DFT results

monoclinic Ag3SnF7 in Cm, monoclinic; DFT (r2SCAN); electron mass (at 3° from the normal to the bc plane) 0.42 m_e; electron mass (along b) 0.48 m_e; electron mass (at 3° from c) 0.50 m_e
tetragonal SrRu2Sn2B in P4/mmm, tetragonal; DFT (r2SCAN); shear modulus 73.3 GPa; Young's modulus 180 GPa; Poisson ratio 0.23; density 7.79 g/cm³; hydrostatic bulk modulus 104 GPa; universal anisotropy index 0.52
Hg2GeSiP4 in I-4; DFT (r2SCAN); energy of formation -0.1 eV per atom
monoclinic Y2NiRhO6 in P21/c, monoclinic, T = 300 K; r2SCAN+U; frequency below which heat is carried in 100 nm grains (50%) 82 cm-1; frequency below which heat is carried in 100 nm grains (90%) 239 cm-1
monoclinic NpO(AsO4) in C2/c, monoclinic; DFT (r2SCAN); field gradient Vzz (As) 2.68 ×10²¹ V/m²; field gradient's asymmetry (As) 0.92; quadrupole coupling size (As) 20.2 MHz; highest NQR line (As) 11.4 MHz
orthorhombic ZnGaON in Pmc21, orthorhombic; hybrid DFT (HSE06); electronic permittivity 4.51; refractive index 2.12; birefringence 0.038; reflectance below the gap 0.129; electronic polarisability 6.02 Å³ per formula unit
monoclinic CuSO4 in P21/m, monoclinic, T = 300 K; r2SCAN+rVV10; median free path (heat carriers) 7.6 nm; median speed (heat carriers) 2.0 km/s; median lifetime (heat carriers) 3.3 ps
rhombohedral Ca4InGa2 in R-3m, rhombohedral; DFT (r2SCAN); mean Bader charge (Ca) 1.28 e; mean Bader charge (In) -1.03 e; mean Bader charge (Ga) -2.04 e